crystal & symmetry & case & functional & longest distance from Cl to its first shell of neighbours [Å] & mean transverse strain [%] \\
\hline
monoclinic FeNiCl$_4$ & C2/m, monoclinic & uniaxially strained by +1.6% along [010] & rev-vdW-DF2 & 2.457 & -0.430 \\